{"compound": "ordered Hf0.5Zr0.5O2", "space_group": "P-4m2, tetragonal", "method": "r2SCAN shifted to the HSE06 gap", "refractive index extrapolated to infinite wavelength": 2.13, "ε_inf": 4.54, "589 nm refractive index": 2.17, "birefringence in the long-wavelength limit": 0.094, "birefringence Δn at 589 nm": 0.101, "reciprocal dispersive power": 45}
{"compound": "fcc Cu(111) on a tetragonal TiAlN2(110) [rock salt (100)] substrate, fit 2", "method": "r2SCAN+rVV10", "ideal work of separation [J m-2]": 1.87, "shortest film–substrate distance [angstrom]": 2.21, "ΔΦ (film relative to the substrate) [eV]": 2.50}
{"compound": "Pd12AgBi3", "space_group": "P4/mmm, tetragonal", "method": "r2SCAN", "avg. Bader vol. (Pd) [Å³]": 16.5, "avg. Bader vol. (Ag) [Å³]": 15.5, "avg. Bader vol. (Bi) [Å³]": 18.5}
{"compound": "PuNi3-type GdFe3", "method": "r2SCAN", "shear elastic modulus [GPa]": 53, "Young's modulus E [GPa]": 135}
{"compound": "CsPuCl5", "space_group": "C2/c, monoclinic", "method": "r2SCAN+rVV10", "Pu magnetic moment [μ_B]": 3.82}
{"compound": "Ba2AuGa3Al4", "space_group": "P-4m2", "method": "r2SCAN", "remark": "metallic, and in good metals electrons carry most of the heat", "K/G": 1.98, "longitudinal sound velocity [km s⁻¹]": 4.12, "shear wave velocity [km s⁻¹]": 2.26, "Debye-averaged speed of sound [km s⁻¹]": 2.52, "T_Debye [K]": 265, "minimum phonon thermal conductivity [W m⁻¹ K⁻¹]": 0.60}
{"compound": "GdCu2In", "space_group": "Fm-3m", "method": "r2SCAN", "unscreened Drude plasma energy [eV]": 4.18, "lowest bare plasma energy over all polarisations [eV]": 4.13, "lowest plasmon energy ħω_pl [eV]": 12.70, "localised surface plasmon Q factor (−ε1/ε2) for 633 nm light": 0.34, "αs (opaque sample) [%]": 44, "luminous transmittance T_lum for a 10 nm thin film [%]": 34}
{"compound": "MoFeNi2", "space_group": "I4/mmm", "method": "r2SCAN", "zz component of the Mo electric-field-gradient tensor in its principal axis system [×10²¹ V/m²]": 3.51, "quadrupole asymmetry parameter for molybdenum": 0.00, "Mo quadrupolar coupling constant CQ (absolute value) [MHz]": 1.87, "Mo NQR frequency ν_NQR (highest line) [MHz]": 0.560, "zz component of the Fe electric-field-gradient tensor in its principal axis system [×10²¹ V/m²]": 3.48, "quadrupole asymmetry parameter for iron": 0.00}